DFT results

r²SCAN gives MnTi2N2 [#129] a unit cell volume (10 atoms) of 103.1 Å³.

r2SCAN+U gives CaCo4O8 [C2/m] a unit cell volume of 298.7 Å³, a number of formula units Z of 2 and a volume per atom of 11.49 Å³.

SevenNet-0 (machine-learned potential) gives Cs2CaI4 [I4/mmm] a unit cell volume (Z = 2) of 751.7 Å³.

r²SCAN predicts that CsUVO6 [P21/c] has a unit cell volume (36 atoms) of 635.0 Å³.

BEEF-vdW predicts that CaZn [#63] has a unit cell volume (8 atoms) of 218.9 Å³.

r2SCAN+U predicts that NaCuO2 [#12] has a unit cell volume (Z = 2) of 90.72 Å³ and a volume per atom of 11.34 Å³.

SevenNet-0 (machine-learned potential) gives CuGe4 [#152] a unit cell volume (15 atoms) of 272.0 Å³.

PET-OMAD-S (machine-learned potential) predicts that Ba2HgAsSb [P21/m] has a unit cell volume (10 atoms) of 356.4 Å³.

PET-MAD-S 1.6+D3(BJ) (machine-learned potential) gives CuPt-ordered InP0.5As0.5 [#160] a unit cell volume (hexagonal axes) of 319.7 Å³ and a number of atoms in the cell of 12.

r2SCAN+U+rVV10 predicts that RbSrFeBr5 [#15] has a unit cell volume (Z = 4) of 1173 Å³ and a volume per atom of 36.66 Å³.

r²SCAN gives Tl4V2O7 [#164] a unit cell volume (13 atoms) of 237.5 Å³ and a volume per atom of 18.27 Å³.

SevenNet-0 (machine-learned potential) gives Ca3Pt4Si2 [C2/m] a unit cell volume (18 atoms) of 370.1 Å³.

HSE gives RbNa5As2 [#71] a unit cell volume of 512.8 Å³ and a number of formula units Z of 2.

AM05 gives alpha-Pt2Si a unit cell volume of 91.26 Å³ and a number of formula units Z of 2.

r2SCAN+U gives CuFeInO4 [#10] a unit cell volume (14 atoms) of 163.7 Å³ and a volume per atom of 11.69 Å³.

r²SCAN predicts that rutile WO2 [#136] has a unit cell volume of 65.94 Å³ and a number of atoms in the cell of 6.